First-principles data

compound	symmetry	functional	static refractive index n(0)	electronic part of the relative permittivity (εel)	index of refraction n for 589 nm light	zero-frequency electronic birefringence Δn(0)	589 nm birefringence	Abbe's number
Ac2FeCrO6	P4/mmm	r²SCAN+U shifted to the HSE06 gap	2.20	4.84	2.27	0.014	0.026	23